Calculated properties

According to PBEsol+DMFT, Co2TiP2 (space group P-3m1) has an electronic heat capacity coefficient γ of 12.835 mJ/(mol K²).

According to PBEsol+DMFT, Rh2Y2Mg (space group Immm) has an electronic heat capacity coefficient γ of 7.095 mJ/(mol K²).

At the PBEsol+DMFT level, AlCu3S4 (space group I-42m) (+1.5% uniaxial strain along [001]) shows an electronic heat capacity coefficient γ of 14.776 mJ/(mol K²).

At the PBEsol+DMFT level, Ga2MoNb2(100) (space group P4/mbm) (6.7 Å film) shows an electronic heat capacity coefficient γ of 10.390 mJ/(mol K²).

At the PBEsol+DMFT level, TiAl3Co4 (space group Im-3m) shows an electronic heat capacity coefficient γ of 14.304 mJ/(mol K²).

At the PBEsol+DMFT level, NiAg2W3 (space group P4/mmm) shows an electronic heat capacity coefficient γ of 11.760 mJ/(mol K²).

According to PBEsol+DMFT, FeB-type TiSi (space group Pnma) has an electronic heat capacity coefficient γ of 1.342 mJ/(mol K²).

According to PBEsol+DMFT, Ti2ZrHf3Ge3 (space group Amm2) has an electronic heat capacity coefficient γ of 10.710 mJ/(mol K²).